DFT results

Calculations on YAl₃ (R3̄m) with PET-OMAD-S (machine-learned potential) yield a mean coefficient of linear thermal expansion at T = 300 K of 11.53 ppm/°C, an overall Grueneisen parameter (T = 300 K) of 1.369, a Cp(300 K) of 92.64 J/(mol K) and an entropy at 298.15 K of 109.12 J/(mol K).

With r²SCAN+rVV10, we obtain for 1T''-VTe₂ an energy above the convex hull of 93 meV per atom, an atomisation energy per atom of 3.77 eV/atom, a density of states at the Fermi level of 0.53 per eV per atom, a γ_band of 3.78 mJ/(mol K²), a ρ_calc of 6.53 g/cc and a formation enthalpy with spin-orbit coupling of -0.453 eV/atom.

With r2SCAN, we obtain for YRh4Sn6 (I-42m) an energy above the convex hull of 0.0 meV per atom, an atomisation energy per atom of 4.73 eV/atom, a density of states at the Fermi level of 0.45 per eV per atom, a γ_band of 11.7 mJ/(mol K²), a ρ_calc of 8.66 g/cc and a formation enthalpy with spin-orbit coupling of -0.596 eV/atom.

With PBEsol+DMFT, we obtain for Ti₂W₂CN (I4̄m2) an electronic specific heat coefficient of 12.696 mJ/(mol K²).